Simulation summary

Crystal	Symmetry	Functional	Result
OsPb<sub>2</sub>NaO<sub>6</sub>	P2<sub>1</sub>/c	DFT-r2SCAN	electric field gradient V<sub>zz</sub> at Na 0.48 ×10²¹ V/m²; EFG asymmetry parameter η at the Na site 0.96; unsigned quadrupole coupling constant (QCC) of Na 1.20 MHz; highest-frequency Na NQR line 0.684 MHz; electric field gradient V<sub>zz</sub> at Pb -10.5 ×10²¹ V/m²; EFG asymmetry parameter η at the Pb site 0.61
Ni5CdP	P4/mmm	SevenNet-l3i5 (machine-learned potential)	elastic tensor component C<sub>44</sub> 48.53 GPa; ν (Hill average) 0.359; longitudinal acoustic velocity (polycrystalline average) 5.272 km/s; transverse wave speed c<sub>T</sub> in a polycrystalline solid 2.469 km/s; elastic-constant Debye temperature T<sub>D</sub> 356.6 K
Mn<sub>2</sub>La<sub>2</sub>CSi<sub>2</sub>	C2/m	DFT-r2SCAN	DOS within ~0.2 eV of E<sub>F</sub> 0.742 states/eV per atom
Al<sub>3</sub>Ga<sub>2</sub>Ag<sub>2</sub>	P-1	DFT-r2SCAN	CIELAB lightness L* 91; a* 1; colour coordinate b* 0.00; CIE 1976 a,b chroma 1